## Au2Ag2SnSb in R3m
DFT-PBEsol results
unit cell volume (hexagonal axes): 397.5 Å³
number of atoms in the cell: 18
volume per atom: 22.08 Å³

## SbAs in C2/m
r2SCAN+rVV10 results
unit cell volume (Z = 4): 219.0 Å³

## CaHfP in P4/nmm
OFR2 results
unit cell volume: 127.0 Å³
number of formula units Z: 2
volume per atom: 21.17 Å³

## KYSiSe2S2 in #4
DFT-PBEsol results
unit cell volume: 359.1 Å³
number of formula units Z: 2

## Ti25Pd27Sn26 in R3
DFT-r2SCAN results
volume of the conventional unit cell (hexagonal axes): 4586 Å³
number of atoms in the cell: 234
volume per atom: 19.60 Å³

## Cd5MgSe4Te2 in #156
DFT-r2SCAN results
unit cell volume: 366.0 Å³
number of atoms in the cell: 12

## ScIr2Ga7 in I4/mmm
r2SCAN+rVV10 results
cell volume: 336.8 Å³
number of formula units Z: 2

## TiTaN2 in P63/mmc
DFT-r2SCAN results
conventional cell volume (8 atoms): 80.56 Å³

## nickel aluminum silicide Ni9Al2Si in #123
DFT-r2SCAN results
cell volume V (Z = 1): 129.0 Å³

## Zn2PI in #160
PET-MAD-S 1.6 (machine-learned potential) results
unit-cell volume (hexagonal axes): 309.0 Å³
number of formula units Z: 3

## WTi in P42/mmc
DFT-HSE06 results
cell volume (Z = 4): 129.7 Å³
volume per atom: 16.21 Å³

## intermetallic Mg5Al3 in #38
DFT-r2SCAN results
unit cell volume: 315.3 Å³
number of atoms in the cell: 16